Task: estimate the r²SCAN+rVV10 result for Rb8IBr4Cl3 (R-3m, no. 166).
Answer: convex hull distance ΔE_hull 18 meV atom⁻¹, cohesive energy (E_coh) 3.17 eV per atom, density 3.26 g/cm³ and E_form (SOC) -2.041 eV per atom

Task: estimate the r2SCAN result for K2CaMgF6 (P4/mmm, no. 123).
Answer: convex hull distance ΔE_hull 32 meV atom⁻¹, cohesive energy (E_coh) 4.70 eV per atom and density 2.87 g/cm³

Task: estimate the r²SCAN+rVV10 result for Sr3CaH4Br4 (P4mm, no. 99).
Answer: convex hull distance ΔE_hull 11 meV atom⁻¹, cohesive energy (E_coh) 3.55 eV per atom and density 4.20 g/cm³

Q: What does r²SCAN+rVV10 give for BiScSe3 (P21/m)?
A: The convex hull distance ΔE_hull is 35 meV atom⁻¹, the cohesive energy (E_coh) is 4.15 eV per atom, the density is 5.95 g/cm³ and the E_form (SOC) is -1.118 eV per atom.

Q: What does r²SCAN+rVV10 give for Li3(NH3)12AsSe4 (I-43m, no. 217)?
A: The convex hull distance ΔE_hull is 0.0 meV atom⁻¹, the cohesive energy (E_coh) is 3.32 eV per atom and the density is 1.90 g/cm³.

Task: estimate the r²SCAN+rVV10 result for DyIBr2 (C2/m, no. 12) (remark: 4f levels left out).
Answer: convex hull distance ΔE_hull 4 meV atom⁻¹, density 5.02 g/cm³ and E_form (SOC) -1.943 eV per atom

Q: What does r²SCAN+rVV10 give for RbAg2CuTe2 (C2/m, no. 12)?
A: The convex hull distance ΔE_hull is 18 meV atom⁻¹, the cohesive energy (E_coh) is 3.14 eV per atom, the density is 6.37 g/cm³ and the E_form (SOC) is -0.417 eV per atom.

Q: What does r2SCAN give for RaSi6N8 (Imm2)?
A: The convex hull distance ΔE_hull is 0.0 meV atom⁻¹, the cohesive energy (E_coh) is 5.82 eV per atom, the density is 4.62 g/cm³ and the E_form (SOC) is -1.298 eV per atom.

Task: estimate the r2SCAN result for NaCeGa4S8 (Fddd, no. 70).
Answer: convex hull distance ΔE_hull 0.0 meV atom⁻¹, cohesive energy (E_coh) 4.08 eV per atom and density 3.67 g/cm³

Task: estimate the r²SCAN+rVV10 result for In2Se5 (C2/c, no. 15).
Answer: convex hull distance ΔE_hull 21 meV atom⁻¹, cohesive energy (E_coh) 3.15 eV per atom and density 5.35 g/cm³

Q: What does r²SCAN+rVV10 give for Ca6Se5S (C2/m)?
A: The convex hull distance ΔE_hull is 5 meV atom⁻¹, the cohesive energy (E_coh) is 4.85 eV per atom and the density is 3.65 g/cm³.

Task: estimate the r²SCAN+rVV10 result for RbKSnSeS2 (P-1, no. 2).
Answer: convex hull distance ΔE_hull 0.0 meV atom⁻¹, cohesive energy (E_coh) 3.44 eV per atom, density 3.36 g/cm³ and E_form (SOC) -1.096 eV per atom

Task: estimate the r2SCAN result for Ag3HS2 (R-3m, no. 166).
Answer: convex hull distance ΔE_hull 31 meV atom⁻¹, cohesive energy (E_coh) 2.91 eV per atom and density 5.23 g/cm³

Task: estimate the r2SCAN result for SmAgS2 (P43212, no. 96) (remark: 4f levels left out).
Answer: convex hull distance ΔE_hull 4 meV atom⁻¹ and density 5.57 g/cm³

Task: estimate the r²SCAN+rVV10 result for Cs5As2Br2 (Cmce, no. 64).
Answer: convex hull distance ΔE_hull 18 meV atom⁻¹, cohesive energy (E_coh) 2.67 eV per atom and density 4.22 g/cm³

Task: estimate the r2SCAN result for Sc3AlSe6 (Cmc21, no. 36).
Answer: convex hull distance ΔE_hull 105 meV atom⁻¹, cohesive energy (E_coh) 4.72 eV per atom and density 4.58 g/cm³